Q: What does r2SCAN+U give for O3-NaCrO2 (R-3m) (at 300 K)?
A: The size of cubic forces relative to harmonic forces in per cent for classical thermal motion is 15, the 4ph percentage of the scattering rate of heat-carrying modes is 8 and the Wigner coherence term as a percentage of total κL is 1.

Q: What does r2SCAN+U give for the nickel palladium neptunium oxide NiPdNpO6 (P-31c, #163)?
A: The 300 K effective density of valence-band states NV is 7.2e+20 cm⁻³, the valence-band separation Ev1 − Ev2 within the VBM spin channel is 0.00 eV and the depth of the opposite-spin valence-band top below the VBM is 0.44 eV.

Task: estimate the QSGW result for GeLiSbTe3 (P3m1, #156).
Answer: calculated band gap 1.17 eV

Q: What does r2SCAN give for the neutral B interstitial (B_i) in zirconium niobium carbide Zr5NbC6 (C2/m, #12) (36-atom supercell, elemental reference states)?
A: The formation energy is 2.42 eV.

Q: What does r2SCAN give for Ag8Zn2Sn (C2/m)?
A: The electronic density of states at the Fermi level N(EF) is 0.24 per eV per atom.

Q: What does r2SCAN+U give for Cl2FFe (Pnna, #52)?
A: The average Fe Bader charge is 1.84 e, the average Cl Bader charge is -0.55 e and the average F Bader charge is -0.74 e.

Task: estimate the r2SCAN+U+rVV10 result for KPbCo2Br8 (R-3).
Answer: Co spin moment magnitude (with SOC) 2.57 μB

Task: estimate the r2SCAN+rVV10 result for orthorhombic Ir3Si4(100) grown on tetragonal Pr2O2Te(101).
Answer: closest atomic contact across the interface 1.67 Å and interfacial dipole shift 2.63 eV

Task: estimate the PBEsol result for the lithium titanium phosphide Li11TiP5 (Cm, #8).
Answer: modulus of rigidity 34 GPa and Young's modulus of elasticity 79 GPa

Q: What does r2SCAN+U give for the barium lanthanum chromium oxide BaLa2Cr2O7 (I4/mmm, #139)?
A: The vibrational free energy F_vib at T = 50 K is 58 meV atom⁻¹, the vibrational free energy F_vib at T = 100 K is 56 meV atom⁻¹, the vibrational free energy F_vib at T = 200 K is 46 meV atom⁻¹, the vibrational free energy F_vib at T = 298 K is 27 meV atom⁻¹, the vibrational free energy F_vib at T = 600 K is -67 meV atom⁻¹ and the vibrational free energy F_vib at T = 1000 K is -248 meV atom⁻¹.

Task: estimate the HSE06 result for the (110) surface of PtCu4 (I4/mmm) (5.8 Å film).
Answer: DOS within ~0.2 eV of EF 0.299 states/eV per atom

Q: What does BEEF-vdW give for Zn on the Al site (Zn_Al) in Nb-Mo-Pt-Al compound Nb3Mo3PtAl (R3, #146) (1-in-4 replacement) (remark: doubtful: it includes the strain energy of another functional's geometry)?
A: The substitution energy E_sub is 0.98 eV.

Q: What does r2SCAN give for the strontium aluminum nitride Sr7Al3N2 (Cmmm, #65)?
A: The ρ × λ (worst axis) is 51.4 ×10⁻¹⁶ Ω m².

Task: estimate the r2SCAN + spin-orbit coupling result for the gold aluminum telluride AuAlTe2 (Pccm, #49).
Answer: intrinsic a-axis conductivity per unit relaxation time (σa/τ) at T = 600 K 6.2e-05 ×10¹⁸ per Ω m s, intrinsic a-axis conductivity per unit relaxation time (σa/τ) at T = 900 K 0.0036 ×10¹⁸ per Ω m s, intrinsic b-axis conductivity per unit relaxation time (σb/τ) at T = 600 K 8e-05 ×10¹⁸ per Ω m s, intrinsic b-axis conductivity per unit relaxation time (σb/τ) at T = 900 K 0.0049 ×10¹⁸ per Ω m s, intrinsic electrical conductivity in the c direction divided by the relaxation time at 600 K 0.00013 ×10¹⁸ per Ω m s and intrinsic electrical conductivity in the c direction divided by the relaxation time at 900 K 0.0077 ×10¹⁸ per Ω m s

Q: What does r2SCAN give for CaPd2Au5 (Pbam)?
A: The absorption cross section per unit volume of a small sphere in water from 400 to 700 nm is 22 μm²/μm³ and the absorption cross section per unit volume of a small sphere in water from 700 to 1350 nm is 5.4 μm²/μm³.

Q: What does r2SCAN+rVV10 give for cubic Br6K2Pd?
A: The EFG tensor eigenvalue Vzz for K is 0.00 ×10²¹ V/m², the EFG tensor eigenvalue Vzz for Pd is 0.00 ×10²¹ V/m², the EFG tensor eigenvalue Vzz for Br is 54.3 ×10²¹ V/m², the ηQ(Br) is 0.00, the size of the Br NMR quadrupolar coupling CQ is 405 MHz and the frequency of the uppermost Br NQR line is 203 MHz.

Task: estimate the HSE06 + spin-orbit coupling result for CB electrons in Cs3F7Ge (P4/mbm, #127).
Answer: S (900 K, doping 1e+18 cm⁻³) -552 μV K⁻¹, S (900 K, doping 1e+19 cm⁻³) -355 μV K⁻¹ and S (900 K, doping 1e+20 cm⁻³) -170 μV K⁻¹

Task: estimate the r2SCAN result for Ba2GeO6Zr (Fm-3m, #225).
Answer: electronic band gap at the r2SCAN level without SOC 4.49 eV

Task: estimate the r2SCAN+rVV10 result for the silver indium tin selenide AgIn3Sn2Se8 (R3m, #160).
Answer: intraband plasma frequency 2.14 eV, rms electron group velocity at EF 5.07 ×10⁵ m/s, bulk resistivity × electron mean free path 56.0 ×10⁻¹⁶ Ω m², minimum plasma energy ħω_p 1.76 eV, largest principal plasma frequency 2.31 eV and resistivity–mean free path product along the best axis 48.1 ×10⁻¹⁶ Ω m²

Task: estimate the r2SCAN+U result for the (101) face of potassium nickel oxide K2NiO2 (I4/mmm, #139) (K termination above O, from the bulk band edges).
Answer: CBM depth below vacuum 1.05 eV

Q: What does r2SCAN+rVV10 with HSE06 band edges give for Cr on Cu's site in TlCuThSe3 (Cmcm)?
A: The (1+/2+) thermodynamic transition level above the valence band edge is 0.15 eV, the (1+/2+) thermodynamic transition level below the conduction band edge is 2.11 eV, the (0/1+) thermodynamic transition level above the valence band edge is 0.72 eV, the (0/1+) thermodynamic transition level below the conduction band edge is 1.54 eV, the (1-/0) thermodynamic transition level above the valence band edge is 2.19 eV and the (1-/0) thermodynamic transition level below the conduction band edge is 0.07 eV.

Task: estimate the HSE06 result for the Ca-La-Ir compound CaLa2Ir (R3m, #160) (at a pressure of 4 GPa) (remark: without LO-TO splitting).
Answer: highest phonon wavenumber at q = 0 (without LO–TO splitting) 151 cm⁻¹

Q: What does r2SCAN give for the potassium sodium neptunium fluoride KNa2NpF6 (R3, #146)?
A: The E_hull is 69 meV atom⁻¹, the E_coh is 4.65 eV atom⁻¹, the ρ_calc is 4.51 g cm⁻³ and the ΔHf (incl. SOC) is -3.363 eV atom⁻¹.

Task: estimate the r2SCAN with HSE06 band edges result for Hg on Ag's site in AgCuHgSiS4 (I-4) (in the growth that favours it most).
Answer: midgap formation energy 0.13 eV